DFT results

Calculations on La3MgAg4 (space group P4/mmm) with r²SCAN yield a cell volume V of 204.4 Å³ and a number of atoms in the cell of 8.

With PBEsol, we obtain for SrCa2Cd3Se6 (space group C2) a cell volume V (24 atoms) of 589.9 Å³ and a volume per atom of 24.58 Å³.

Calculations on Y4Co5 (space group Amm2) with PBE yield a cell volume V (Z = 4) of 680.8 Å³.

With r²SCAN, we obtain for Mo6AlGe (space group Pm-3) a cell volume V of 120.9 Å³ and a number of atoms in the cell of 8.

With optB86b-vdW, we obtain for Ge2TeSe (space group P2_1/m) a cell volume V of 200.6 Å³, a number of formula units Z of 2 and a volume per atom of 25.07 Å³.

Calculations on SrSiS2F2 (space group Pmn2_1) with rev-vdW-DF2 yield a cell volume V of 242.9 Å³, a number of formula units Z of 2 and a volume per atom of 20.25 Å³.

With MACE-MPA-0 (machine-learned potential), we obtain for TaSi2 (space group I4/mmm) a cell volume V of 87.39 Å³ and a number of atoms in the cell of 6.

Calculations on ZnGa2HfS6 (space group C2/c) with r²SCAN+rVV10 yield a cell volume V (40 atoms) of 816.8 Å³.